Computed values

TaCoTe2 in P21/c, #14, 2D form, 1 monolayer | r2SCAN+D3(BJ) | energy of cleavage: 0.48 J m⁻²